Simulation summary

crystal  symmetry  system  functional  remark  surface energy [J/m2]
Al2Mo3N6O6Sr3  Ia-3, no. 206  (211) face  DFT-r2SCAN  may be polar  1.32